Task: estimate the r2SCAN meta-GGA result for F1 Na2 (space group P3̄m1, No. 164).
Answer: volume of the conventional unit cell 57.94 Å³ and number of formula units Z 1

Task: estimate the DFT (PBEsol) result for GaSnBi2 (space group Fm-3m).
Answer: unit cell volume (Z = 4) 422.8 Å³ and volume per atom 26.43 Å³

Task: estimate the r2SCAN+rVV10 result for Ag2 Ba1 C3 S2 (space group R3̄m, No. 166).
Answer: unit cell volume (hexagonal axes) 873.1 Å³ and number of formula units Z 6

Task: estimate the DFT (PBEsol) result for Au1 N1 Ti3 (space group Pm3̄m, No. 221).
Answer: unit cell volume (5 atoms) 68.30 Å³

Task: estimate the r2SCAN meta-GGA result for Cu1 O1 Sb1 Y1 (space group P4/nmm, No. 129).
Answer: cell volume V 149.1 Å³ and number of atoms in the cell 8

Task: estimate the DFT (PBE) result for Ni1 Pb4 Rh1 (space group I422, No. 97).
Answer: volume of the conventional unit cell 270.8 Å³, number of formula units Z 2 and volume per atom 22.57 Å³

Task: estimate the r2SCAN meta-GGA result for Ga1 Rh1 Ti1 (space group P6₃/mmc, No. 194).
Answer: unit-cell volume 87.18 Å³ and number of formula units Z 2

Task: estimate the PET-OMat-S+D3(BJ) (machine-learned potential) result for Al3 As2 P1 (space group P3m1, No. 156).
Answer: volume of the conventional unit cell 131.3 Å³, number of atoms in the cell 6 and volume per atom 21.89 Å³

Task: estimate the DFT (PBEsol) result for C2 Mo3 O4 Ti3 (space group P3̄m1, No. 164).
Answer: cell volume 120.9 Å³ and number of atoms in the cell 12

Q: What does DFT-LDA give for SnZnS2 (space group P4/mmm)?
A: The volume of the conventional unit cell (Z = 1) is 70.59 Å³.

Task: estimate the SevenNet-0 (machine-learned potential) result for CaAg2SiSe4 (space group I222).
Answer: conventional cell volume 399.1 Å³ and number of atoms in the cell 16

Q: What does r2SCAN meta-GGA give for MgO (space group P63/m)?
A: The unit cell volume (12 atoms) is 169.9 Å³ and the volume per atom is 14.16 Å³.

Task: estimate the r2SCAN meta-GGA result for As1 C2 In1 Ta4 (space group P6̄m2, No. 187).
Answer: unit cell volume 119.3 Å³, number of atoms in the cell 8 and volume per atom 14.91 Å³

Task: estimate the revPBE result for Heusler Co2MnSi (space group Fm-3m).
Answer: volume of the conventional unit cell 181.3 Å³, number of atoms in the cell 16 and volume per atom 11.33 Å³

Task: estimate the r2SCAN meta-GGA result for Al1 B4 Cr4 (space group Immm, No. 71).
Answer: cell volume (18 atoms) 158.6 Å³

Q: What does DFT (PBEsol) give for B1 K2 Pt2 (space group Fd3̄m, No. 227)?
A: The conventional cell volume is 856.0 Å³, the number of formula units Z is 8 and the volume per atom is 21.40 Å³.

Q: What does r2SCAN meta-GGA give for Ag5 Ca3 La3 Mg1 (space group Imm2, No. 44)?
A: The cell volume V (24 atoms) is 648.3 Å³ and the volume per atom is 27.01 Å³.

Task: estimate the r2SCAN+rVV10 result for Ag2 Cs1 P1 S4 (space group I222, No. 23).
Answer: unit cell volume 402.2 Å³ and number of atoms in the cell 16

Task: estimate the r2SCAN meta-GGA result for Cd1 Mg1 Te4 Zn2 (space group R3m, No. 160).
Answer: cell volume V (hexagonal axes, 24 atoms) 756.4 Å³

Task: estimate the r2SCAN meta-GGA result for Al4 P3 Sb1 (space group P3m1, No. 156).
Answer: cell volume 180.5 Å³ and number of atoms in the cell 8

Q: What does r2SCAN+rVV10 give for InZrTe2 (space group P-3m1)?
A: The unit-cell volume is 118.2 Å³ and the number of formula units Z is 1.

Q: What does r2SCAN+D3(BJ) give for Br1 I1 Nb1 S2 (space group P1̄, No. 2)?
A: The unit-cell volume is 266.0 Å³ and the number of formula units Z is 2.

Q: What does PET-OMat-S (machine-learned potential) give for SrLaZn2Si2 (space group C2/c)?
A: The unit cell volume is 1117 Å³ and the number of atoms in the cell is 48.

Q: What does rev-vdW-DF2 give for rock-salt HfC?
A: The volume of the unit cell (Z = 4) is 99.18 Å³.